chalcopyrite ZnGeP2 (I-42d) / Kwant, on bands from HSE06 with spin-orbit coupling (remark: or less, for an indirect gap, without phonons) / peak tunnelling current density under forward bias -6 log₁₀ of A/cm²